formula & space group & method & result \\
\hline
CuAl$_3$PN$_5$ & #20 & DD-r2SCANH with spin-orbit coupling & DD-r2SCANH minimum direct gap minus fundamental gap 0.43 eV \\
NaTaVO$_5$ & #15 & r2SCAN+U & heat of formation -2.74 eV per atom \\
MgCoP$_2$O$_7$ & #2 & r2SCAN+U & Mg-site V$_{zz}$ -1.72 ×10²¹ V/m²; electric field gradient asymmetry η at the magnesium nucleus 0.86; magnitude of C$_Q$(Mg) 8.27 MHz; position of the highest-frequency peak in the magnesium NQR spectrum 2.24 MHz; Co-site V$_{zz}$ 7.86 ×10²¹ V/m²; electric field gradient asymmetry η at the cobalt nucleus 0.86 \\
Y2PdGe & Amm2 & r2SCAN & C$_{11}$ 128 GPa; C$_{12}$ 75.8 GPa; C$_{13}$ 64.0 GPa; C$_{22}$ 127 GPa; C$_{23}$ 52.4 GPa; C$_{33}$ 140 GPa \\